Simulation summary

formula; symmetry; system; method; result
SrYSi3; Cmcm; -; DFT-r2SCAN; "orbital-resolved DOS at EF for Sr 4d (eV⁻¹ per Sr atom) 0.66; orbital-resolved DOS at EF for Y 4d (eV⁻¹ per Y atom) 0.56; orbital-resolved DOS at EF for Si 3p (eV⁻¹ per Si atom) 0.28"
Ta3ReSe8; Imm2; -; rVV10; electronic DOS in a window of about ±0.4 eV centered on the Fermi energy 0.407 states/eV per atom
Sr2RuGa; R3m; -0.75% biaxial strain in the (0001) plane; r2SCAN+rVV10; "electronic DOS in a window of about ±0.2 eV centered on the Fermi energy 0.767 states/eV per atom; average Fermi velocity 3.963 10⁵ m/s; E_strain 1.339 meV atom⁻¹; average of the two in-plane principal stresses (tension taken as positive) -0.915 GPa"
GaAlTeS; P3m1; -; MACE-MPA-0+D3(BJ) (machine-learned potential); V/N 26.0 Å3/atom